DFT results

- Nb5N6 (P63/mcm, #193), silicon dissolved at low concentration: DFT (r2SCAN) (remark: it replaces Nb) heat of solution at saturation 2.12 eV, change of volume -5.4 Å³ per solute atom
- Ti3SiN (Cmcm, #63), silver dissolved at low concentration: DFT (r2SCAN) (remark: it replaces Si) heat of solution at saturation 0.64 eV, change of volume 6.2 Å³ per solute atom
- TiGeSi (C2/c, #15), dilute B-for-Si substitution: DFT (r2SCAN) heat of solution at saturation 2.63 eV, change of volume -5.9 Å³ per solute atom
- Ti4GeSi7 (P-1, #2), dilute C-for-Si substitution: DFT (r2SCAN) heat of solution at saturation 2.67 eV, change of volume -8.4 Å³ per solute atom
- δ-WN (P-6m2), dilute Sc solute on W's site: DFT (r2SCAN) heat of solution at saturation -1.52 eV, change of volume 0.9 Å³ per solute atom